{"compound": "Ba2TaSbO6", "space_group": "R3, no. 146", "method": "r²SCAN", "cell volume (hexagonal axes) [Å³]": 483.9, "number of formula units Z": 3, "volume per atom [Å³]": 16.13}